Within r2SCAN, an aluminum dopant on a germanium site in SnYb2Ge2 (space group #127) (1 in 12) is found to have an energy of substitution of 0.6 eV. Within r2SCAN, amorphous Mo40Al23Y20Zr17 (remark: a learned potential made the glass) is found to have a harmonic heat capacity at 100 K of 0.203 J/(g K), a harmonic heat capacity at 150 K of 0.254 J/(g K), a harmonic heat capacity at 200 K of 0.279 J/(g K), a harmonic heat capacity at 250 K of 0.292 J/(g K), a harmonic heat capacity at 300 K of 0.300 J/(g K) and a harmonic heat capacity at 400 K of 0.309 J/(g K).